DFT results

Q: What does DFT (r2SCAN) give for Al₂FeNb [P4/mmm]?
A: The interband imaginary permittivity ε″ at 0.5 eV is 44, the interband imaginary permittivity ε″ at 0.75 eV is 45, the interband imaginary permittivity ε″ at 1 eV is 29, the interband imaginary permittivity ε″ at 1.25 eV is 26, the interband imaginary permittivity ε″ at 1.5 eV is 21 and the interband imaginary permittivity ε″ at 2 eV is 20.

Task: estimate the r²SCAN+rVV10 result for F₈InNb [P2₁/c].
Answer: formation energy per atom -3.11 eV per atom

Q: What does hybrid DFT (HSE06) give for CoLa₂O₅ [P1]?
A: The largest sphere-integrated Co moment magnitude is 2.30 μB and the largest sphere-integrated O moment magnitude is 0.19 μB.

Q: What does DFT (LDA) give for AgGa₂Nb [P4/mmm]?
A: The formation energy per atom is -0.23 eV per atom.

Q: What does DFT-PBEsol give for Sc2CuAl3 [Cm]?
A: The formation energy per atom is -0.45 eV per atom.

Q: What does DFT (r2SCAN) give for Zr2Se [C2/m]?
A: The real part of the dielectric function at 633 nm is -0.08 and the imaginary part of the dielectric function at 633 nm is 16.

Task: estimate the r²SCAN+rVV10 result for Ho₃Se₂Sn [P3̄m1].
Answer: elastic shear modulus 41 GPa and Young's modulus 103 GPa

Q: What does PET-OMAD-S (machine-learned potential) give for AlB₃N₄ [P4̄m2] (under 6 GPa pressure)?
A: The lattice thermal conductivity at 300 K, averaged over x, y and z is 208.5 W/m·K, the κph(300 K) perpendicular to the c axis is 246.4 W/m·K, the lattice thermal conductivity κL along c at 300 K is 132.8 W/m·K and the lattice thermal conductivity (κxx + κyy + κzz)/3 at 300 K with one isotope per element is 230.3 W/m·K.

Q: What does r²SCAN+D3(BJ) give for S₆Sn₃Te₂Ti [P3m1] (uniaxial strain ∥ [112̄0]: -1.5%)?
A: The lowest zone-centre optic mode frequency (negative when imaginary) is 15.47 cm^-1.

Q: What does r²SCAN+U give for F₆MnSr₂ [P4₂/mnm]?
A: The mean local plus induced spin moment per Mn atom is 5 μB.

Q: What does DFT (r2SCAN) give for defect spinel O₈Ti₃Zn₂?
A: The average linear TEC at T = 1300 K is 7.9 ppm/K.

Q: What does DFT (r2SCAN) give for Ag₃S₄Si [Pmn2₁]?
A: The number of electrons in occupied 4d states per Ag atom is 9.8, the Ag 4d-band center vs. EF (occupied states) is -3.23 eV, the number of electrons in occupied 3p states per Si atom is 2.2, the number of electrons in occupied 3p states per S atom is 4.8 and the S 3p-band center vs. EF (occupied states) is -3.00 eV.